Computed values

Ni3RuIr3 (P63/m) | DFT (r2SCAN) | EFG V_zz (Ru) -1.64 ×10²¹ V/m² | asymmetry parameter of the electric field gradient at Ru 0.00
PdO2F2 (P-1), at 0.5 GPa | MS1 | computed E_g (direct) 1.507 eV